compound & symmetry & theory & remark & result \\
\hline
Cs$_2$CrTiCl$_6$ & C2/m & r²SCAN+rVV10 & - & conventional cell volume 542.0 Å³; number of formula units Z 2; volume per atom 27.10 Å³ \\
InAlS3 & R-3 & WC & - & volume of the unit cell (hexagonal axes) 595.1 Å³; number of atoms in the cell 30 \\
MoGe$_3$P$_5$ & P$\bar{1}$ & r²SCAN+rVV10 & - & unit cell volume 324.7 Å³; number of atoms in the cell 18; volume per atom 18.04 Å³ \\
NaCuO2 & C2/m & r²SCAN+U & - & unit cell volume 90.72 Å³; number of atoms in the cell 8 \\
InGa$_3$P$_3$As & Amm2 & hybrid DFT (HSE06) & - & unit-cell volume 356.9 Å³; number of formula units Z 2 \\
Pd$_5$CuZnH$_3$ & I4mm & r²SCAN+rVV10 & - & unit cell volume 210.4 Å³; number of formula units Z 2; volume per atom 10.52 Å³ \\
SmCd$_2$ & Fd$\bar{3}$m & DFT (PBE) & - & unit-cell volume (Z = 8) 602.4 Å³ \\
In$_2$Ga$_3$N$_5$ & Cm & vdW-DF2 & - & unit cell volume 284.9 Å³; number of atoms in the cell 20 \\
Ca4ZnCdAs4 & Cm & DFT (PBEsol) & - & volume of the unit cell 476.5 Å³; number of atoms in the cell 20 \\
ZnTeO$_4$ & P2$_1$/c & DFT (r2SCAN) & - & unit cell volume (Z = 2) 135.5 Å³ \\
La$_4$RuNi$_3$ & Pmm2 & HSEsol & doubtful: it relaxed to a cell whose proportions differ from the given one's by over 8% & cell volume V 175.3 Å³; number of atoms in the cell 8 \\
Mg$_2$Pt$_4$AlGa$_3$ & Pmm2 & DFT (PBEsol) & - & unit cell volume (10 atoms) 165.5 Å³; volume per atom 16.55 Å³ \\
C$_4$Sb & C2/m & r²SCAN+rVV10 & - & unit-cell volume 309.0 Å³; number of formula units Z 4; volume per atom 15.45 Å³ \\
BaY2Si2O7F2 & P-1 & DFT (r2SCAN) & - & unit cell volume 374.4 Å³; number of formula units Z 2 \\
Co$_4$HfVSi$_4$ & Cmmm & PET-OMat-S (machine-learned potential) & - & cell volume (20 atoms) 259.0 Å³ \\
Ag$_5$Zn$_2$Sn & I4/mmm & DFT (r2SCAN) & - & unit cell volume (Z = 2) 278.2 Å³ \\
Ni$_2$GeS$_4$ & Fd$\bar{3}$m & DFT (PBEsol) & - & unit-cell volume 912.8 Å³; number of atoms in the cell 56; volume per atom 16.30 Å³ \\
silicon(IV) selenide & P$\bar{3}$m1 & optB88-vdW & - & unit cell volume 67.23 Å³; number of formula units Z 1 \\
NpZrCN & P4/nmm & DFT (r2SCAN) & - & cell volume 113.0 Å³; number of atoms in the cell 8 \\
NbVC$_2$ & R$\bar{3}$m & DFT (r2SCAN) & - & unit cell volume (hexagonal axes) 121.6 Å³; number of formula units Z 3; volume per atom 10.13 Å³ \\
ZrGeSi$_2$O$_8$ & I$\bar{4}$ & SevenNet-0+D3(BJ) (machine-learned potential) & - & cell volume 223.6 Å³; number of formula units Z 2 \\
CaSnSe$_2$ & P4/mmm & OFR2 & - & cell volume V 103.9 Å³; number of atoms in the cell 4; volume per atom 25.97 Å³ \\
Ba$_2$Mg$_{17}$ & R$\bar{3}$m & DFT (r2SCAN) & - & cell volume V (hexagonal axes) 1518 Å³; number of formula units Z 3; volume per atom 26.64 Å³ \\
rutile-type calcium dibromide & - & DFT (PBEsol) & - & unit cell volume (Z = 2) 196.7 Å³ \\